Q: What does r2SCAN meta-GGA give for MoSiB in Cmcm, #63?
A: The conventional cell volume is 131.0 Å³ and the number of formula units Z is 4.

Q: What does DFT (PBEsol) give for CsSnBr3 (cesium tin tribromide) in R-3c, #167?
A: The volume of the conventional unit cell (hexagonal axes) is 1137 Å³, the number of formula units Z is 6 and the volume per atom is 37.90 Å³.